Calculated properties

At the HSE06+D3 level, RbAgTe [P4/nmm, #129] shows a unit cell volume of 181.6 Å³ and a number of formula units Z of 2.
According to SevenNet-l3i5 (machine-learned potential), SnGeSi [Imm2, #44] has a unit cell volume of 310.2 Å³ and a number of atoms in the cell of 12.
At the DFT (r2SCAN) level, Pd5Al2 [Ibam, #72] shows a unit cell volume (Z = 4) of 412.4 Å³.
At the DFT-PBEsol level, body-centered cubic Mo shows a unit cell volume of 30.68 Å³ and a number of atoms in the cell of 2.
According to DFT (r2SCAN), ScSe2 [C2/m, #12] has a unit cell volume of 293.6 Å³ and a number of formula units Z of 4.
At the r²SCAN+D3(BJ) level, Ba2Sr3CaO6 [C2/m, #12] shows a unit cell volume of 425.8 Å³ and a number of formula units Z of 2.
According to PET-MAD-S 1.6+D3(BJ) (machine-learned potential), GaSc2N3 [P-3m1, #164] has a unit cell volume of 63.06 Å³ and a number of formula units Z of 1.
At the rev-vdW-DF2 level, 1T-VS2 shows a unit cell volume (3 atoms) of 50.03 Å³.
At the DFT-PBEsol level, cubic PbZrO3 shows a unit cell volume of 70.63 Å³ and a number of atoms in the cell of 5.
At the DFT-PBE level, HfMoC [P3m1, #156] shows a unit cell volume of 42.71 Å³ and a number of atoms in the cell of 3.
At the r²SCAN+rVV10 level, HgCd [P4/mmm, #123] shows a unit cell volume (2 atoms) of 44.72 Å³.
According to DFT-PBEsol, Rb2SrSn2S4 [C2/m, #12] has a unit cell volume of 531.6 Å³ and a number of formula units Z of 2.
According to r²SCAN+rVV10, LiGa2IBr6 [P1, #1] has a unit cell volume of 334.2 Å³ and a number of atoms in the cell of 10.
According to DFT (r2SCAN), Ti2RuIr2Si2 [I-42d, #122] has a unit cell volume (28 atoms) of 412.2 Å³.
At the DFT-PBE level, defect chalcopyrite CdGa2Se4 shows a unit cell volume (14 atoms) of 378.2 Å³.
According to DFT (r2SCAN), Cu2Au8Ga [C2/m, #12] has a unit cell volume of 360.1 Å³ and a number of atoms in the cell of 22.
At the mBEEF level, Sr2MgSb2 [Cmc21, #36] shows a unit cell volume (20 atoms) of 690.9 Å³.
At the GAM level, Ta3Al5 [Cmmm, #65] shows a unit cell volume (Z = 2) of 256.5 Å³.
According to rev-vdW-DF2, Ge2Ga2S5 [P-3m1, #164] has a unit cell volume (9 atoms) of 173.9 Å³.
According to DFT (r2SCAN), ThCr2Si2-type LaPd2As2 has a unit cell volume of 195.8 Å³, a number of atoms in the cell of 10 and a volume per atom of 19.58 Å³.
At the hybrid DFT (HSE06) level, Hf2TaIn [P4/mmm, #123] shows a unit cell volume of 84.07 Å³ and a number of formula units Z of 1.
According to DFT (r2SCAN), RbNa2CuS2 [I4/mmm, #139] has a unit cell volume (Z = 2) of 323.6 Å³.
According to PET-OMat-S (machine-learned potential), Mg4Ta2Pd3Pt3 [P4/mmm] has a unit cell volume (Z = 1) of 194.1 Å³.
According to DFT (LDA), Pb2YTaF12 [C222] has a unit cell volume of 439.9 Å³ and a number of formula units Z of 2.
According to r²SCAN+rVV10, K2CuAs [Cmcm, #63] has a unit cell volume of 433.1 Å³ and a number of formula units Z of 4.
At the DFT (r2SCAN) level, Bi3O4Cl [P4/mmm] shows a unit cell volume of 140.1 Å³ and a number of atoms in the cell of 8.
According to DFT (r2SCAN), Ca2MoO4 [Fd-3m, #227] has a unit cell volume (56 atoms) of 785.1 Å³.
At the DFT (r2SCAN) level, SrCu2(BO3)2 [I-42m, #121] shows a unit cell volume (Z = 4) of 541.2 Å³.
According to DFT (r2SCAN), NpNiIr [Imma, #74] has a unit cell volume of 199.0 Å³ and a number of atoms in the cell of 12.
According to SevenNet-l3i5 (machine-learned potential), Ga2Al3P3Sb2 [R3m, #160] has a unit cell volume (hexagonal axes, 30 atoms) of 723.9 Å³.
According to r²SCAN+D3, CsCl-type TmAu [Pm-3m] has a unit cell volume (Z = 1) of 42.90 Å³.
At the DFT (r2SCAN) level, ZrNi2Zn3 [P6/mmm, #191] shows a unit cell volume (Z = 1) of 83.89 Å³ and a volume per atom of 13.98 Å³.